Mg₂Pt₃Zn (space group Cmmm) was studied in DFT (r2SCAN), where its average Bader charge of Mg equals 1.63 e, its average Bader charge of Pt equals -1.29 e and its average Bader charge of Zn equals 0.61 e.
AgO₈S₂Y (space group C2/m) was studied in revTPSS, where its theoretical E_g^dir equals 3.900 eV.
Ba3YMnS6 (space group R-3c) was studied in r2SCAN+rVV10 (remark: has imaginary modes; without LO-TO splitting), where its maximum zone-center phonon frequency (no LO-TO splitting) equals 309 cm^-1.
Hf at the Li position (Hf_Li) in LiNbO3-type LiO₃Ta was studied in r2SCAN with HSE06 band edges (remark: further charges may be stable), where its (+3/+2) CTL above the VBM equals 4.86 eV and its (+3/+2) CTL below the CBM equals 0.52 eV.
Within DFT (r2SCAN), the titanium–zirconium anti-site defect pair in O₈TiZr₃ (space group I4̄2m) (charge: 0) is found to have a site-exchange energy for two neighboring atoms of 0.42 eV.
CuKTe (space group Cmcm) was studied in DFT (r2SCAN), where its hole eff. mass (directional harmonic avg.) equals 0.791 mₑ.
CB electrons in BeP₂ (space group P4₁2₁2) was studied in r2SCAN with spin–orbit coupling, where its largest ratio of power factor to scattering time at 300 K equals 8.1 ×10¹⁰ W/(m K² s), its largest ratio of power factor to scattering time at 600 K equals 17 ×10¹⁰ W/(m K² s) and its largest ratio of power factor to scattering time at 900 K equals 28 ×10¹⁰ W/(m K² s).
Na₅Sn₂ (space group R3̄m) was studied in DFT (r2SCAN), where its slope of ω(P) for the highest-energy phonon equals 9.2 cm-1/GPa, its Grueneisen coefficient of the highest-lying vibrational mode equals 1.05, its lowest mode Grüneisen constant from 50 cm-1 upwards equals 1.0 and its elastic bulk modulus equals 21 GPa.
Within DFT (r2SCAN), AlCaCu₂Ga (space group P4/nmm) is found to have a reflectivity (450 nm) of 69 %, a reflectivity (550 nm) of 76 %, a reflectivity (633 nm) of 77 % and a reflectivity (650 nm) of 77 %.
W at the Si position (W_Si) in C54-Si₂Ti (1 out of 24) was studied in hybrid DFT (HSE06), where its energy of substitution equals 2.20 eV.
F₆RaV (space group C2/m) was studied in r2SCAN+U, where its magnetic moment on the vanadium atom equals 0.78 μB.
BaLa₂Te₄ (space group Pnma) was studied in r2SCAN+rVV10, where its average atomic basin volume of barium from Bader analysis equals 28.9 Å3, its average atomic basin volume of lanthanum from Bader analysis equals 23.9 Å3 and its average atomic basin volume of tellurium from Bader analysis equals 46.5 Å3.
Within r2SCAN+rVV10, the La₂O₂S (0001) (P3̄m1)/AlAs (111)B (F4̄3m) interface, coincidence cell 2 is found to have a work of interfacial separation of 1.29 J m⁻², a minimum interfacial distance of 1.72 Å and an interface dipole (ID) of -0.931 eV.
Within r2SCAN with HSE06 band edges, La at the Sr position (La_Sr) in AgAsO₄Sr (space group Cmcm) (μ_i fixed by the host's decomposition phases) is found to have a formation energy at the VBM for charge state +1 of -0.76 eV, a formation energy at the VBM for charge state 0 of 2.31 eV and a formation energy at the VBM for charge state -1 of 5.40 eV.
Fe2Co4AlSi (space group R-3m) was studied in DFT (r2SCAN), where its average atomic basin volume of iron from Bader analysis equals 10.4 Å3, its average atomic basin volume of cobalt from Bader analysis equals 12.8 Å3, its average atomic basin volume of aluminum from Bader analysis equals 5.2 Å3 and its average atomic basin volume of silicon from Bader analysis equals 11.8 Å3.
Within DFT (r2SCAN), Ni₂RhZr (space group P4/mmm) is found to have an unscreened free-carrier plasma energy ħω_p of 4.05 eV, a minimum unscreened plasma energy over polarizations of 3.95 eV, a lowest plasmon energy of 9.69 eV, a solar absorptivity of the opaque material of 43 %, a daylight transmission at 10 nm thickness of 9 % and a bandwidth of hyperbolic dispersion of 0.00 eV.
La2Rh3PdSi4 (space group P-4m2) was studied in DFT (r2SCAN), where its La 5d projected DOS at the Fermi level (states/eV per La atom) equals 0.84, its La 4f projected DOS at the Fermi level (states/eV per La atom) equals 0.085, its Rh 4d projected DOS at the Fermi level (states/eV per Rh atom) equals 0.67, its Pd 4d projected DOS at the Fermi level (states/eV per Pd atom) equals 0.53 and its Si 3p projected DOS at the Fermi level (states/eV per Si atom) equals 0.51.
The Zn–Sc complex (Zn_Ga–Sc_Ga) in wurtzite GaN (space group P6₃mc) was studied in DFT (r2SCAN), where its (0/-1) CTL above the VBM equals 0.17 eV.
Sr2RhZn5 (space group I4mm) was studied in DFT (r2SCAN), where its electron occupation of the 4d subshell per rhodium atom equals 8.9, its Rh 4d-band center vs. E_F (occupied states) equals -2.27 eV, its electron occupation of the 3d subshell per zinc atom equals 10 and its Zn 3d-band center vs. E_F (occupied states) equals -7.37 eV.
Within r2SCAN with HSE06 band edges, Au3In on Ge(001) (remark: this method failed its lab check) is found to have a barrier height Φ_Bn of 0.67 eV and a barrier height Φ_Bp of -0.02 eV.
Within DFT (r2SCAN), a (1 0 0)-oriented surface of C15 Ir₂La (top layer 2 Ir, then La) is found to have a work function Φ of 4.15 eV.
Within DFT (r2SCAN), Ga₄Ir₂La₃ (space group C2/m) is found to have a C_abs/V of a small sphere in water (400–700 nm) of 18 μm²/μm³ and a C_abs/V of a small sphere in water (700–1350 nm) of 5.1 μm²/μm³.
Within DFT (r2SCAN), Fe5CoGaGe (space group P4/mmm) is found to have a volume per atom of 12.2 A^3/atom.
Pt₃RuSc₂Si₄ (space group P4̄m2) was studied in DFT (r2SCAN), where its imaginary part of the dielectric constant due to interband transitions at 0.5 eV equals 38, its imaginary part of the dielectric constant due to interband transitions at 0.75 eV equals 38, its imaginary part of the dielectric constant due to interband transitions at 1 eV equals 25, its imaginary part of the dielectric constant due to interband transitions at 1.25 eV equals 17, its imaginary part of the dielectric constant due to interband transitions at 1.5 eV equals 21 and its imaginary part of the dielectric constant due to interband transitions at 2 eV equals 19.
Ir₃RuY₄ (space group I4/mmm) was studied in DFT (r2SCAN), where its minimum yttrium–iridium bond distance d_min equals 2.95 Å and its minimum yttrium–ruthenium bond distance d_min equals 2.95 Å.
N at the O position (N_O) in M-HoO₄Ta (Wyckoff position 8f (0.24, 0.47, 0.21), at the chemical potential limit most favorable to the defect) was studied in r2SCAN with HSE06 band edges, where its formation energy ΔE_f with the Fermi level at the center of the bandgap equals 1.42 eV.
Fm-3m CaF2(110) on P4mm PbTiO3(100) was studied in r2SCAN+rVV10, where its work of interfacial separation equals 1.36 J m⁻², its minimum interfacial distance equals 2.07 Å and its interface dipole (ID) equals -1.04 eV.
Within DFT (r2SCAN), GaIrLaN (space group P4/nmm) is found to have a spectral position of the reflectivity minimum of 660 nm and a reflectance R(λ_dip) of 20 %.
Au₆CuSiSr₂ (space group R3̄m) was studied in DFT (r2SCAN), where its average Bader charge of Sr equals 1.51 e, its average Bader charge of Cu equals 0.22 e, its average Bader charge of Au equals -0.76 e and its average Bader charge of Si equals 1.32 e.
Within r2SCAN with HSE06 band edges, Pb at the Bi position (Pb_Bi) in Bi₆O₁₈TeTi₃ (space group P1) (under growth conditions most conducive to the defect, on the 1a site at (0, 0, 0)) (remark: further charges may be stable) is found to have a formation energy at the VBM for charge state -1 of 2.23 eV.
BiIrO₃ (space group C2/c) was studied in r2SCAN+rVV10 (remark: the magnetic order is undecided), where its largest site-resolved magnetic moment equals 0.17 μB, its saturation magnetization equals 0.01 T and its absolute spin polarisation at the Fermi level equals 2 %.
The (100) surface of CdBe4Te5 (space group I-4m2) (ending in CdBe4Te5 over CdBe4Te5, from the bulk band edges) was studied in r2SCAN+rVV10, where its valence band maximum below the vacuum level equals 5.25 eV.